Computed values

- cobalt orthogermanate (Co2GeO4) (space group R3̄m): r²SCAN+U phonon entropy Sph(50 K) 4.2 J/(mol K), phonon entropy Sph(100 K) 24.5 J/(mol K), phonon entropy Sph(200 K) 76.3 J/(mol K), phonon entropy Sph(298 K) 123.9 J/(mol K), phonon entropy Sph(600 K) 228.2 J/(mol K), phonon entropy Sph(1000 K) 312.9 J/(mol K)
- nickel sulfate (NiSO4) (space group Pmn2₁): r²SCAN+U phonon entropy Sph(50 K) 4.2 J/(mol K), phonon entropy Sph(100 K) 20.4 J/(mol K), phonon entropy Sph(200 K) 60.0 J/(mol K), phonon entropy Sph(298 K) 94.2 J/(mol K), phonon entropy Sph(600 K) 174.0 J/(mol K), phonon entropy Sph(1000 K) 243.0 J/(mol K); vs lab value: NiSO4 (Cmcm): standard entropy = 92 J/(mol K) (298.15 K)
- silver chromium diselenide (AgCrSe2) (space group R3m): r²SCAN phonon entropy Sph(50 K) 32.4 J/(mol K), phonon entropy Sph(100 K) 68.8 J/(mol K), phonon entropy Sph(200 K) 124.0 J/(mol K), phonon entropy Sph(298 K) 160.8 J/(mol K), phonon entropy Sph(600 K) 228.4 J/(mol K), phonon entropy Sph(1000 K) 279.2 J/(mol K)
- pyrite-type cobalt diselenide (CoSe2): r²SCAN phonon entropy Sph(50 K) 5.7 J/(mol K), phonon entropy Sph(100 K) 26.4 J/(mol K), phonon entropy Sph(200 K) 65.4 J/(mol K), phonon entropy Sph(298 K) 92.4 J/(mol K), phonon entropy Sph(600 K) 143.1 J/(mol K), phonon entropy Sph(1000 K) 180.9 J/(mol K); vs lab value: standard entropy = 97.2 J/(mol K) (298 K, slightly extrapolated from data up to 282 K, read from graph)
- CsSbF6 (space group R-3): r²SCAN phonon entropy Sph(50 K) 50.4 J/(mol K), phonon entropy Sph(100 K) 107.2 J/(mol K), phonon entropy Sph(200 K) 192.0 J/(mol K), phonon entropy Sph(298 K) 254.4 J/(mol K), phonon entropy Sph(600 K) 380.0 J/(mol K), phonon entropy Sph(1000 K) 478.4 J/(mol K)
- Cr2 O9 Sr3 Ti1 (space group C2): r²SCAN+U phonon entropy Sph(50 K) 15 J/(mol K), phonon entropy Sph(100 K) 70 J/(mol K), phonon entropy Sph(200 K) 196 J/(mol K), phonon entropy Sph(298 K) 303 J/(mol K), phonon entropy Sph(600 K) 532 J/(mol K), phonon entropy Sph(1000 K) 716 J/(mol K)
- Bi2 In1 O6 Y1 (space group P2₁/c): r²SCAN phonon entropy Sph(50 K) 27 J/(mol K), phonon entropy Sph(100 K) 80 J/(mol K), phonon entropy Sph(200 K) 180 J/(mol K), phonon entropy Sph(298 K) 258 J/(mol K), phonon entropy Sph(600 K) 417 J/(mol K), phonon entropy Sph(1000 K) 541 J/(mol K)
- LaPS (space group Pnma): r²SCAN phonon entropy Sph(50 K) 7.5 J/(mol K), phonon entropy Sph(100 K) 27.3 J/(mol K), phonon entropy Sph(200 K) 63.6 J/(mol K), phonon entropy Sph(298 K) 89.7 J/(mol K), phonon entropy Sph(600 K) 139.5 J/(mol K), phonon entropy Sph(1000 K) 177.3 J/(mol K)
- C2 Ni1 Sr1 (space group Amm2): r²SCAN phonon entropy Sph(50 K) 5.2 J/(mol K), phonon entropy Sph(100 K) 22.0 J/(mol K), phonon entropy Sph(200 K) 57.2 J/(mol K), phonon entropy Sph(298 K) 85.2 J/(mol K), phonon entropy Sph(600 K) 144.0 J/(mol K), phonon entropy Sph(1000 K) 191.6 J/(mol K)
- Ag1 Cu1 Ga2 Se4 (space group I4̄): r²SCAN phonon entropy Sph(50 K) 48.8 J/(mol K), phonon entropy Sph(100 K) 122.4 J/(mol K), phonon entropy Sph(200 K) 233.6 J/(mol K), phonon entropy Sph(298 K) 308.0 J/(mol K), phonon entropy Sph(600 K) 443.2 J/(mol K), phonon entropy Sph(1000 K) 544.8 J/(mol K)
- cesium tetrafluoroborate (CsBF4) (space group Pnma): r²SCAN phonon entropy Sph(50 K) 39.6 J/(mol K), phonon entropy Sph(100 K) 82.8 J/(mol K), phonon entropy Sph(200 K) 139.2 J/(mol K), phonon entropy Sph(298 K) 180.0 J/(mol K), phonon entropy Sph(600 K) 265.2 J/(mol K), phonon entropy Sph(1000 K) 336.0 J/(mol K)
- Ba3CoNb2O9 (space group P-3m1): r²SCAN+U phonon entropy Sph(50 K) 26 J/(mol K), phonon entropy Sph(100 K) 98 J/(mol K), phonon entropy Sph(200 K) 238 J/(mol K), phonon entropy Sph(298 K) 352 J/(mol K), phonon entropy Sph(600 K) 585 J/(mol K), phonon entropy Sph(1000 K) 770 J/(mol K)